{"formula": "FePd7", "sg": "No. 139", "case": "(114) surface plane", "xc": "r²SCAN", "remark": "on (114), next to Pd", "barrier to splitting adsorbed CH4 in r2SCAN [eV]": 0.84, "barrier to splitting gaseous CH4 in r2SCAN [eV]": 0.727, "energy of CH4's fragments side by side in r2SCAN [eV]": 0.20, "transition-state energy for splitting CH4 in r2SCAN [eV]": 0.73}
{"formula": "Eu5Pt2", "sg": "No. 15", "case": "(100) surface plane", "xc": "r²SCAN", "remark": "on (100), C next to Eu, H to Eu and Pt", "barrier to splitting adsorbed CH4 in r2SCAN [eV]": 0.97, "barrier to splitting gaseous CH4 in r2SCAN [eV]": 0.876, "energy of CH4's fragments side by side in r2SCAN [eV]": -0.42, "transition-state energy for splitting CH4 in r2SCAN [eV]": 0.88}